First-principles data

crystal	space group	system	functional	activation energy for migration in all three dimensions [eV]
MoLa2O6	No. 14	interstitial La (La_{i}) diffusion, ion charge: 3, path: the easiest that leads in all three directions	r2SCAN on a learned potential's paths	1.62